r²SCAN run on CmIr2 in Fd-3m finished: nearest-neighbour Ir–Ir distance = 2.68 Å, closest curium–iridium separation = 3.15 Å
r²SCAN+rVV10 with HSE06 band edges run on RbDyS₂ (101̄4) (R3̄m)/Cu₂O (110) (Pn3̄m) heterojunction (remark: 4f levels left out) finished: barrier height for holes going from the film to the substrate = -1.02 eV, barrier height for electrons going from the substrate to the film = 0.169 eV
r²SCAN+rVV10 run on trigonal Tl₂GeAs₂Te₆ in P3̄, No. 147 finished: EFG tensor eigenvalue Vzz for Tl = 1.54 ×10²¹ V/m², electric field gradient asymmetry η at the thallium nucleus = 0.00, EFG tensor eigenvalue Vzz for Ge = 0.04 ×10²¹ V/m²
anisotropic Eliashberg theory in r²SCAN run on rhombohedral iridium silicide Ir₅Si₃ in R3̄m, No. 166 finished: superconducting transition temperature from anisotropic Eliashberg theory with the r2SCAN functional = 0.0 K
r²SCAN+rVV10 run on monoclinic C₆H₁₀N₂Na₂O₁₀S₂Zn in P2₁/c, No. 14 finished: shear modulus G = 14.5 GPa, elastic modulus (E) = 37.3 GPa, Poisson's coefficient ν = 0.29, volumetric mass density = 2.22 g cm⁻³, bulk modulus = 27.8 GPa, universal anisotropic index = 0.79
r²SCAN+U run on V0.5Ge0.5O2 in P42/mnm, random alloy finished: ΔH_mix = -3.7 meV/atom, regular-solution interaction parameter = -0.044 eV per shared site, net spin magnetic moment per atom = 0.17 μB/atom, volumetric mass density = 5.43 g cm⁻³, departure of the cell volume from Vegard's law (positive if larger) = -0.2 %
r²SCAN+U+rVV10 run on monoclinic iron ruthenium bromide Fe₂RuBr₈ in C2/m, No. 12 finished: EFG tensor eigenvalue Vzz for Fe = -1.13 ×10²¹ V/m², electric field gradient asymmetry η at the iron nucleus = 0.49, EFG tensor eigenvalue Vzz for Ru = -7.30 ×10²¹ V/m², electric field gradient asymmetry η at the ruthenium nucleus = 0.80, abs(CQ) for Ru = 81.2 MHz, highest NQR transition frequency for Ru = 22.2 MHz
r²SCAN+rVV10 run on tetragonal cesium silver cadmium telluride CsAgCdTe₂ in I4̄m2, No. 119 finished: shear modulus G = 9.6 GPa, elastic modulus (E) = 25.7 GPa, Poisson's coefficient ν = 0.33, volumetric mass density = 6.10 g cm⁻³, bulk modulus = 25.2 GPa, universal anisotropic index = 1.1